Calculations on Zn$_{6}$PtNiRh$_{4}$ (I4/mmm) with MACE-MPA-0 (machine-learned potential) yield a volume of the unit cell (Z = 2) of 328.9 Å³ and a volume per atom of 13.71 Å³.

Calculations on Al$_{3}$IrTi$_{2}$ (Cmmm) with DFT (PBEsol) yield a unit-cell volume of 179.3 Å³, a number of atoms in the cell of 12 and a volume per atom of 14.94 Å³.

With r2SCAN+U, we obtain for Li5Fe3O8 (R-3m) a cell volume (hexagonal axes) of 416.6 Å³ and a number of formula units Z of 3.

Calculations on cubic GeSe with DFT (PBEsol) yield a unit cell volume of 171.7 Å³ and a number of atoms in the cell of 8.